Simulation summary

We ran SevenNet-0 (machine-learned potential) on GaAl6Sb4As3 (R3m) and found that its unit cell volume (hexagonal axes) is 1140 Å³ and its number of atoms in the cell is 42. We ran optB86b-vdW on C14 Laves phase HfMn2 and found that its conventional cell volume (Z = 4) is 164.9 Å³ and its volume per atom is 13.74 Å³. When B3N2P (R32) is calculated with GFN1-xTB (tight binding), the volume of the unit cell (hexagonal axes) is 431.2 Å³, the number of atoms in the cell is 36 and the volume per atom is 11.98 Å³. When NiTe5 (Cmmm) is calculated with DFT-PBEsol, the conventional cell volume (Z = 2) is 337.4 Å³. We ran WC on Ti2GeO6 (C2) and found that its volume of the unit cell (Z = 2) is 309.0 Å³. When CuAlGeS4 (I-4) is calculated with r²SCAN+rVV10, the volume of the unit cell (14 atoms) is 280.4 Å³. When ordered WS0.75Se1.25 (P3m1) is calculated with r²SCAN+rVV10+SOC, the conventional cell volume is 235.9 Å³ and the number of atoms in the cell is 12. We ran DFT-PBE on VNbO4 (Imm2) and found that its unit cell volume (12 atoms) is 217.0 Å³ and its volume per atom is 18.08 Å³. We ran DFT-PBE on CdMgZn2Se4 (P-42m) and found that its volume of the conventional unit cell is 207.1 Å³ and its number of atoms in the cell is 8. We ran DFT (r2SCAN) on Ba2PdHg3Ga4 (P-4m2) and found that its unit cell volume (Z = 1) is 242.8 Å³ and its volume per atom is 24.28 Å³. We ran PET-OMAD-S (machine-learned potential) on Si2CGe (P3m1) and found that its volume of the conventional unit cell (Z = 2) is 119.5 Å³. When HfZr2O (C2) is calculated with MACE-MPA-0 (machine-learned potential), the volume of the conventional unit cell (16 atoms) is 286.2 Å³. When NbW2Mo2S10 (Cm) is calculated with r²SCAN+D3(BJ), the volume of the unit cell (Z = 2) is 541.1 Å³. We ran r²SCAN+rVV10 on NdAgBi2 (P4/nmm) and found that its unit cell volume is 217.1 Å³, its number of atoms in the cell is 8 and its volume per atom is 27.14 Å³. When LiAgTeBr6 (R3) is calculated with r²SCAN+rVV10, the unit cell volume (hexagonal axes) is 762.8 Å³ and the number of atoms in the cell is 27. When CoCuInSb (P2/m) is calculated with DFT (r2SCAN), the cell volume V (8 atoms) is 140.6 Å³ and the volume per atom is 17.58 Å³. We ran PET-OMat-S (machine-learned potential) on Mg3HgTeSe3 (R3m) and found that its conventional cell volume (hexagonal axes, 24 atoms) is 708.8 Å³ and its volume per atom is 29.53 Å³. We ran DFT (r2SCAN) on CeGdNiCu (Amm2) and found that its unit cell volume (8 atoms) is 172.2 Å³ and its volume per atom is 21.52 Å³. We ran PET-OMat-S (machine-learned potential) on CaPd3Ge (P4mm) and found that its cell volume V is 95.58 Å³ and its number of formula units Z is 1. When wurtzite boron monoarsenide (P63mc) is calculated with DFT-PBEsol, the unit cell volume is 54.45 Å³ and the number of formula units Z is 2. When VZrS2Se2 (P-3m1) is calculated with rev-vdW-DF2, the volume of the conventional unit cell is 127.0 Å³ and the number of formula units Z is 1. We ran DFT-PBEsol on NaNF6 (Fm-3m) (remark: doubtful) and found that its cell volume V is 461.7 Å³ and its number of formula units Z is 4. We ran DFT (r2SCAN) on RhBiSe (P213) and found that its volume of the unit cell is 255.2 Å³, its number of atoms in the cell is 12 and its volume per atom is 21.27 Å³. When C15 YPt2 is calculated with DFT-PBEsol, the volume of the unit cell (24 atoms) is 438.0 Å³ and the volume per atom is 18.25 Å³.